Formula, Symmetry, Case, Theory, Result
Pna21 CdP2(100) on Cmcm Ta3N5(110), -, -, r²SCAN+rVV10 with HSE06 band edges, Ev(CdP2) - Ev(Ta3N5) 1.08 eV; Ec(CdP2) - Ec(Ta3N5) 0.96 eV
N8ScZr6, Fm-3m, "V_N (q = 0) defect (6-fold site), 30-atom cell, from the pure elements", r²SCAN+D3(BJ)-ATM, formation enthalpy 4.49 eV
CdZnAs2P2, C2221, -, r²SCAN, bulk modulus 54 GPa
Hg2SiTe4, I-42m, "(101) surface plane, 11.1 Å film", r²SCAN, E_vac − E_CBM 4.00 eV
cubic CsClO4, F-43m, -, HSE, calculated electronic band gap 7.39 eV
Au2GeO3, Cmc21, -, r²SCAN, formation enthalpy -0.69 eV atom⁻¹
C15H10BrClO3, P-1, -, r²SCAN + SOC, band gap Eg including spin-orbit coupling (r2SCAN) 3.20 eV
FeP4Si4, P1, -, HSE, ε∞ 13.0; refractive index n 3.61; Δn 0.159; below-gap reflectance 0.320; electronic polarizability volume 27.4 Å³ per formula unit